First-principles data

[r²SCAN] RbFeNbS3 in P21/m: convex hull distance ΔE_hull = 35 meV/atom, atomization energy per atom = 4.62 eV atom⁻¹, crystallographic density Dx = 4.17 g/cm³
[r²SCAN+rVV10] C20H26N4O6 in P-1: convex hull distance ΔE_hull = 139 meV/atom, atomization energy per atom = 4.81 eV atom⁻¹, crystallographic density Dx = 1.47 g/cm³
[r²SCAN] NaTl2RhF6 in Fm-3m: convex hull distance ΔE_hull = 0.0 meV/atom, atomization energy per atom = 3.78 eV atom⁻¹, crystallographic density Dx = 7.06 g/cm³, formation enthalpy with spin-orbit coupling = -2.148 eV atom⁻¹; vs experimental value: density 7 g/cm³ (elpasolite, powder)
[r²SCAN+rVV10] Cs5Re3S7 in Cm: convex hull distance ΔE_hull = 0.0 meV/atom, atomization energy per atom = 4.38 eV atom⁻¹, crystallographic density Dx = 5.26 g/cm³, formation enthalpy with spin-orbit coupling = -1.071 eV atom⁻¹
[r²SCAN] CaAl2C2 in P-3m1: convex hull distance ΔE_hull = 0.0 meV/atom, atomization energy per atom = 5.25 eV atom⁻¹, crystallographic density Dx = 3.02 g/cm³
[r²SCAN] LaPr2N3 in Immm (remark: 4f levels left out): convex hull distance ΔE_hull = 4 meV/atom, crystallographic density Dx = 7.10 g/cm³
[r²SCAN] Bi6ZnP2O14F2 in C2/c: convex hull distance ΔE_hull = 77 meV/atom, atomization energy per atom = 4.33 eV atom⁻¹, crystallographic density Dx = 7.36 g/cm³, formation enthalpy with spin-orbit coupling = -1.684 eV atom⁻¹
[r²SCAN+rVV10] Rb2NpS3 in C2/m: convex hull distance ΔE_hull = 0.0 meV/atom, atomization energy per atom = 4.36 eV atom⁻¹, crystallographic density Dx = 4.73 g/cm³, formation enthalpy with spin-orbit coupling = -1.725 eV atom⁻¹
[r²SCAN] Cs2Ti6O13 in C2/m: convex hull distance ΔE_hull = 3 meV/atom, atomization energy per atom = 6.32 eV atom⁻¹, crystallographic density Dx = 4.47 g/cm³
[r²SCAN] BaBeTh2N4 in Cmcm: convex hull distance ΔE_hull = 7 meV/atom, atomization energy per atom = 6.12 eV atom⁻¹, crystallographic density Dx = 8.31 g/cm³, formation enthalpy with spin-orbit coupling = -1.515 eV atom⁻¹
[r²SCAN+U] Sr8CuW3O18 in P-1: convex hull distance ΔE_hull = 31 meV/atom, crystallographic density Dx = 6.23 g/cm³
[r²SCAN] CsZnScF6 in Imma: convex hull distance ΔE_hull = 0.0 meV/atom, atomization energy per atom = 4.75 eV atom⁻¹, crystallographic density Dx = 3.94 g/cm³